{"formula": "cubic CaRuO₃", "sg": "Pm3̄m", "xc": "PBEsol+SOC", "mean density of states in a window of roughly ±0.2 eV centred on EF [states/eV per atom]": 0.613, "maximum local spin moment [μ_B]": 0.922, "magnitude of the largest atomic orbital magnetic moment [μ_B]": 0.029}
{"formula": "ZrCo₄Cu", "sg": "F4̄3m", "case": "tetrahedral spin order", "xc": "DFT (PBEsol)", "remark": "doubtful", "mean density of states in a window of roughly ±0.2 eV centred on EF [states/eV per atom]": 1.815}